Simulation summary

At the DFT-r2SCAN level, SbSr on amorphous Al2O3 (remark: a learned potential made the glass; this method failed a lab check: effective work function on HfO₂) shows an effective metal work function of 3.526 eV.

According to r2SCAN+U, rhombohedral GeMnNi2O6 (R3) has an opposite-spin valence band edge below the VBM of 0.82 eV and an absolute difference between majority- and minority-spin CBM energies of 1.04 eV.

According to r2SCAN+rVV10, Te2O3F2 (P-1) (at 300 K) has a phonon frequency below which 50% of the heat is carried of 45 1/cm and a phonon frequency below which 90% of the heat is carried of 214 1/cm.

According to DFT-r2SCAN, Sr2Ca2Bi2Cu3O10 (I4/mmm) has a dNN(Cu–O) of 1.87 Å, a dNN(Bi–O) of 2.03 Å, a dNN(Ca–O) of 2.44 Å and a dNN(Sr–O) of 2.60 Å.

At the DFT-r2SCAN level, N_Ge or N_Si at the interface between Si and the Si0.75Ge0.25(001) substrate (1.66×10¹⁴ cm⁻²) (remark: another sort of site lies lower; the alloy is an ordered stand-in; a nearly equal site gives another shift) shows an energy change on moving from the main interface site to an interstitial site in the bulk of silicon of -0.30 eV.

According to TM, Ti2RuSi2 (Immm) (+1.6% biaxial strain in the (001) plane) has a volume of 14.9 Å³ per atom.

According to r2SCAN+rVV10, tetragonal SSe4Sn5 (I4/mmm) has an incompressibility of 56 GPa.

At the DFT-r2SCAN level, tetragonal N4WZn3 (I-42m) (T = 600 K) shows a median mean free path of heat-carrying phonons of 69 nm, a median group velocity of heat-carrying phonons of 2.9 km/s and a median phonon scattering time for heat-carrying modes of 19 ps.

At the r2SCAN+SOC level, Na2CuSbS3 (P21/c) shows a valence-band spin splitting Δv of 0.00 meV, a valence-band linear Rashba/Dresselhaus spin-splitting coefficient of 0.00 eV Å, a spin splitting ΔCB of 0.00 meV and a k-linear conduction-band spin-splitting coefficient of 0.00 eV Å.

At the DFT-r2SCAN level, a (110)-oriented surface of tetragonal BGe2V5 (I4/mcm) (remark: on the VGe side of (110), next to V) shows a r²SCAN barrier height ΔE‡ for dissociating adsorbed NH3 of 0.56 eV, an ETS for NH3 dissociation in r2SCAN of -0.87 eV and a r2SCAN energy of NH3 fragments coadsorbed on neighboring sites of -2.25 eV.

According to DFT-r2SCAN, Ho3Ir2Ge3 (Cmcm) has a Ge 4p orbital occupancy per atom of 2.9 and a centre of gravity of the occupied Ge 4p states with respect to the Fermi energy of -3.24 eV.

At the DFT-r2SCAN level, Y4NiB14 (P4/mnc) shows an Y 4d contribution to N(EF) in states per eV per Y atom of 0.21, a Ni 3d contribution to N(EF) in states per eV per Ni atom of 0.37 and a B 2p contribution to N(EF) in states per eV per B atom of 0.083.

According to RPA+ on r2SCAN's orbitals, interstitial Al diffusion in gallium monophosphide (charge state +3) has a barrier to long-range migration in 3D of 1.18 eV.

According to DFT-r2SCAN, orthorhombic BaCa2Sn2Sr (Pmn21) has a softest optical mode frequency at q = 0 (negative if unstable) of 58.46 1/cm.

According to DFT-r2SCAN, α-yttrium dicarbide has a magnetic moment per atom of 0.00 μB per atom.

According to HSE06+SOC, p-type conduction in rhombohedral AlPSZn (R3m) has a Seebeck coefficient at 300 K and a carrier concentration of 1e+18 cm⁻³ of 525 μV K⁻¹, a Seebeck coefficient at 300 K and a carrier concentration of 1e+19 cm⁻³ of 332 μV K⁻¹, a Seebeck coefficient at 300 K and a carrier concentration of 1e+20 cm⁻³ of 162 μV K⁻¹ and a Seebeck coefficient at 300 K and a carrier concentration of 1e+21 cm⁻³ of 46 μV K⁻¹.

According to DFT-r2SCAN, the (111) surface of CsCl-type LaAg (Pm-3m) (ending in half a plane of Ag over La) has an outward relaxation of surface Ag atoms relative to the slab center of -0.51 Å.

At the DFT-r2SCAN level, monoclinic barium metagermanate (C2/c) shows an elastic constant C44 of 45.2 GPa, an elastic constant C55 of 24.4 GPa, an elastic constant C66 of 25.4 GPa, an elastic constant C15 of -3.8 GPa, an elastic constant C25 of -4.1 GPa and an elastic constant C35 of 18.1 GPa.

At the HSE06+SOC level, monoclinic rhodium monosilicide (P21/c) shows an intrinsic S(300 K) along the σ_max axis of -4 μV K⁻¹, an intrinsic S(600 K) along the σ_max axis of -9 μV K⁻¹, an intrinsic S(900 K) along the σ_max axis of -19 μV K⁻¹, a 300 K undoped thermopower along the axis of second-highest σ of -35 μV K⁻¹, a 600 K undoped thermopower along the axis of second-highest σ of -52 μV K⁻¹ and a 900 K undoped thermopower along the axis of second-highest σ of -57 μV K⁻¹.

According to DFT-HSE06, the point defect Li(i) in C-type dysprosium(III) oxide (remark: further charges may be stable; 4f levels left out) has a donor level (0/+1) above Ev of 5.03 eV and a donor level (0/+1) below Ec of 0.45 eV.

According to DFT-r2SCAN, the (100) surface of Rb2LaF5 (Pnma) has an E_surf of 0.32 J/m².

According to DFT-r2SCAN, SrPd2Au (R-3m) has a shear modulus μ of 37.4 GPa, a Young modulus of 99.9 GPa, a lateral contraction ratio ν of 0.33, a mass density of 10.2 g/cm3, a bulk modulus (K) of 101 GPa and a universal elastic anisotropy index of 0.37.

According to DFT-PBEsol, hexagonal HgSiSr (P63/mmc) has a theoretical band-gap energy of 0.00 eV.

At the DFT-r2SCAN level, monoclinic C3KN3O4 (C2/m) shows an E_above_hull of 700 meV atom⁻¹, a cohesive energy per atom of 4.80 eV/atom and a mass density of 2.17 g/cm3.

According to r2SCAN+U, RaCo2F6 (P-31m) has a dNN(Co–F) of 2.05 Å and a dNN(Ra–F) of 2.68 Å.

At the r2SCAN+rVV10, against HSE06's band edges level, the point defect Al(i) in cubic Cd3MgTe4 (P-43m) shows a distance of the deepest charge transition level from the closer band edge of 0.89 eV.

According to PET-OMat-S (machine-learned potential), hexagonal Al5Mn (P-62m) ((0001)-plane biaxial strain: +0.5%) has a volume of 14.5 Å³ per atom.

Measurements on LaNiO3 (phase not stated) find a band gap of 0 eV (metallic, no gap). According to DFT-HSE06, tetragonal LaNiO3 (I4/mcm) has a theoretical band-gap energy of 0.00 eV.

According to DFT-r2SCAN, La6Zn5Si (Cmmm) has a Si 3p orbital occupancy per atom of 2.9 and a centre of gravity of the occupied Si 3p states with respect to the Fermi energy of -1.78 eV.

According to r2SCAN+U+rVV10, rhombohedral Mn3NiO8 (R-3m) has an incompressibility of 80 GPa.

According to r2SCAN+U, triclinic Fe3Mn2O24P6Sn (P1) has a Bader volume averaged over Mn sites of 10.6 Å^3, a Bader volume averaged over Fe sites of 7.6 Å^3, a Bader volume averaged over Sn sites of 9.5 Å^3, a Bader volume averaged over P sites of 2.8 Å^3 and a Bader volume averaged over O sites of 15.4 Å^3.

According to r2SCAN+SOC, monoclinic Ba2NaNpO6 (C2/m) has a valence-band spin splitting Δv of 0.00 meV, a valence-band linear Rashba/Dresselhaus spin-splitting coefficient of 0.00 eV Å, a spin splitting ΔCB of 0.00 meV and a k-linear conduction-band spin-splitting coefficient of 0.00 eV Å.